Simulation summary

Ag2KBr4 in C2/c; r²SCAN+rVV10; average Bader volume per K atom: 20.9 Å3; average Bader volume per Ag atom: 20.6 Å3; average Bader volume per Br atom: 35.2 Å3
MnCoNiSi in F-43m; DFT-r2SCAN; average Bader volume per Mn atom: 9.8 Å3; average Bader volume per Co atom: 11.5 Å3; average Bader volume per Ni atom: 11.8 Å3; average Bader volume per Si atom: 12.6 Å3
Mg3B2O6 in Pnnm; DFT-r2SCAN; average Bader volume per Mg atom: 4.7 Å3; average Bader volume per B atom: 1.4 Å3; average Bader volume per O atom: 14.2 Å3
WMo3Fe8 in R3m; DFT-r2SCAN; average Bader volume per W atom: 16.8 Å3; average Bader volume per Mo atom: 15.5 Å3; average Bader volume per Fe atom: 11.5 Å3
C2H10O3S in P21/c; r²SCAN+rVV10; average Bader volume per C atom: 11.1 Å3; average Bader volume per H atom: 4.4 Å3; average Bader volume per O atom: 18.3 Å3; average Bader volume per S atom: 17.6 Å3
C7H8ClN3O4 in Cc; r²SCAN+rVV10; average Bader volume per C atom: 8.6 Å3; average Bader volume per H atom: 4.5 Å3; average Bader volume per O atom: 16.1 Å3; average Bader volume per N atom: 12.4 Å3; average Bader volume per Cl atom: 29.5 Å3
BiPtBaAs in Cmcm; r²SCAN+rVV10; average Bader volume per Ba atom: 26.9 Å3; average Bader volume per Pt atom: 26.2 Å3; average Bader volume per Bi atom: 25.4 Å3; average Bader volume per As atom: 27.4 Å3
IrLa6I10 in P-1; r²SCAN+rVV10; average Bader volume per La atom: 24.4 Å3; average Bader volume per Ir atom: 40.0 Å3; average Bader volume per I atom: 51.2 Å3